## BaCu4TiO(PO4)4 (P4212)
DFT-r2SCAN results
magnetic moment: 0.00 μB per formula unit

## Na2Au2In (P4/mbm)
DFT-r2SCAN results
magnetic moment: 0.00 μB per formula unit

## LiCoFe4O8 (R3m)
DFT-r2SCAN results
magnetic moment: 14.0 μB per formula unit

## SmRhIn2 (Cmcm)
DFT-r2SCAN results
remark: 4f moments left out
magnetic moment: 0.00 μB per formula unit

## Sc4SiS2 (Cmcm)
DFT-r2SCAN results
magnetic moment: 0.00 μB per formula unit

## Fe3Cu3Sn2 (P-6m2)
DFT-PBEsol results
remark: another spin order may be lower
magnetic moment: 7.17 μB per formula unit

## Mn2CoGe2 (I4/mmm)
DFT-r2SCAN results
magnetic moment: 0.00 μB per formula unit

## Y2Cu9Al8 (R-3m)
DFT-PBE results
magnetic moment: 0.00 μB per formula unit

## TiCrC2 (P21/m)
DFT-r2SCAN results
remark: the magnetic order is undecided
magnetic moment: 0.00 μB per formula unit

## Ru2Co2Ni (P2/m)
PBEsol+SOC results
remark: another spin order may be lower
magnetic moment: 3.74 μB per formula unit

## A15 Mo3Pt (Pm-3n)
DFT-r2SCAN results
magnetic moment: 0.00 μB per formula unit

## Mg7Hg2 (P-3m1)
DFT-r2SCAN results
magnetic moment: 0.00 μB per formula unit

## MoGeSi (Cmcm)
DFT-r2SCAN results
magnetic moment: 0.00 μB per formula unit

## CuMgBe2AlO5 (R3m)
DFT-r2SCAN results
magnetic moment: 0.00 μB per formula unit

## LiNiI4 (P2/m)
rev-vdW-DF2 results
remark: another spin order may be lower
magnetic moment: 0.88 μB per formula unit

## (SO2)(SOF2) (P1)
r²SCAN+D4 results
magnetic moment: 0.00 μB per formula unit